DFT results

Compound	Space group	Theory	Remark	Result
Sc5CoRu4	P4/mmm	r2SCAN meta-GGA	-	magnetic ordering temperature in the mean-field approximation 600 K; paramagnetic Curie–Weiss temperature 600 K
TiW	Fd-3m	r2SCAN meta-GGA	-	magnetic ordering temperature in the mean-field approximation 336 K; paramagnetic Curie–Weiss temperature 336 K; total magnon bandwidth W_mag 538 meV
F5Fe4O3	P-1	r²SCAN+U	-	magnetic ordering temperature in the mean-field approximation 709 K; paramagnetic Curie–Weiss temperature -829 K
AsCr6Ga	R-3	r2SCAN meta-GGA	The state that began with all its spins parallel has lost its moments, and lies 110 meV per spin above this order in r2SCAN, which is far less than parallel spins do in the model. So its spins don't follow the model, and none of these values can be relied on	magnetic ordering temperature in the mean-field approximation 2610 K; paramagnetic Curie–Weiss temperature -3560 K; total magnon bandwidth W_mag 448 meV; maximum magnon velocity 89 km s⁻¹